Calculated properties

Tm₂In (P6₃/mmc) by DFT-r2SCAN => L* value 76, CIE a* 4, color parameter b* 6, CIELAB chroma 7
Ag₄Au₂Ga (Cmmm) by DFT-r2SCAN => L* value 87, CIE a* 0.00, color parameter b* 1, CIELAB chroma 1
AuSn4Se2S (P2/m) by r2SCAN+rVV10 => L* value 81, CIE a* 0.00, color parameter b* -1, CIELAB chroma 1
YVB₄ (P6/mmm) by DFT-r2SCAN => L* value 78, CIE a* 1, color parameter b* 4, CIELAB chroma 4
TaPtSe₅ (Cmcm) by r2SCAN+rVV10 => L* value 70, CIE a* 1, color parameter b* 0.00, CIELAB chroma 1
La₃Cu₄Ga₂ (C2/m) by DFT-r2SCAN => L* value 81, CIE a* -1, color parameter b* 9, CIELAB chroma 9
Sc₂Pd₄Au₃ (C2/m) by DFT-r2SCAN => L* value 76, CIE a* -1, color parameter b* 0.00, CIELAB chroma 1
SrCu₉Al₄ (I4/mcm) by DFT-r2SCAN => L* value 82, CIE a* 4, color parameter b* 6, CIELAB chroma 7
La₃Zn₃Al (C2/m) by DFT-r2SCAN => L* value 83, CIE a* -2, color parameter b* 1, CIELAB chroma 2
Zr₅Pb₃Sn (P6₃/mcm) by DFT-r2SCAN => L* value 74, CIE a* 4, color parameter b* 0.00, CIELAB chroma 4
Sr₃Mn₂ScO₉ (P-3m1) by r2SCAN+U => L* value 53, CIE a* -8, color parameter b* -2, CIELAB chroma 8
Mg₄NiZn (I4/mcm) by DFT-r2SCAN => L* value 88, CIE a* 0.00, color parameter b* -1, CIELAB chroma 1
Ti₂Ni₁₂P₇ (P-6) by DFT-r2SCAN => L* value 74, CIE a* 2, color parameter b* 0.00, CIELAB chroma 2
Pd₃GeSe (Pmc2₁) by DFT-r2SCAN => L* value 77, CIE a* 3, color parameter b* -2, CIELAB chroma 3
BaCa₂Ga₂ (I4/mmm) by DFT-r2SCAN => L* value 77, CIE a* 2, color parameter b* 4, CIELAB chroma 5
HfVFe (Imma) by DFT-r2SCAN => L* value 82, CIE a* 0.00, color parameter b* 5, CIELAB chroma 5
Sr₃In₂Ga₉ (Immm) by DFT-r2SCAN => L* value 83, CIE a* 1, color parameter b* -2, CIELAB chroma 2
Y4AuInO (Cmcm) by DFT-r2SCAN => L* value 77, CIE a* 0.00, color parameter b* 6, CIELAB chroma 6
YAg₂Sn₃Se₆ (C2/m) by r2SCAN+rVV10 => L* value 70, CIE a* -2, color parameter b* -5, CIELAB chroma 5
ScZr₅ (Amm2) by DFT-r2SCAN => L* value 83, CIE a* -1, color parameter b* 1, CIELAB chroma 1
PtAgZn6 (P-6m2) by DFT-r2SCAN => L* value 78, CIE a* 17, color parameter b* -4, CIELAB chroma 18
Sr₂AgZn (P4/mmm) by DFT-r2SCAN => L* value 73, CIE a* 11, color parameter b* -2, CIELAB chroma 11
Hf₃RhPd₂Al₃ (P-62m) by DFT-r2SCAN => L* value 76, CIE a* 0.00, color parameter b* 8, CIELAB chroma 8
MgIr₂Ga (P4/mmm) by DFT-r2SCAN => L* value 73, CIE a* -1, color parameter b* 0.00, CIELAB chroma 1
Hf4InAsN2 (P-6m2) by DFT-r2SCAN => L* value 77, CIE a* 0.00, color parameter b* 1, CIELAB chroma 1
Y₂Sc₂CBi₂ (I4/mmm) by DFT-r2SCAN => L* value 66, CIE a* 1, color parameter b* -7, CIELAB chroma 7
Y₂MgN (P6₃/mmc) by DFT-r2SCAN => L* value 78, CIE a* 5, color parameter b* 9, CIELAB chroma 11
Ba3Sn4Bi (I4/mcm) by DFT-r2SCAN => L* value 73, CIE a* 1, color parameter b* 1, CIELAB chroma 1
ScTi₂Pt₂In₃ (Amm2) by DFT-r2SCAN => L* value 80, CIE a* -1, color parameter b* 3, CIELAB chroma 3
Ca₂Cu₃Zn₂ (C2/m) by DFT-r2SCAN => L* value 84, CIE a* 1, color parameter b* 14, CIELAB chroma 14
CuAu₅Bi₄ (I4) by DFT-r2SCAN => L* value 88, CIE a* 0.00, color parameter b* 5, CIELAB chroma 6
Y₂RhSnSi (C2/m) by DFT-r2SCAN => L* value 73, CIE a* -1, color parameter b* 1, CIELAB chroma 1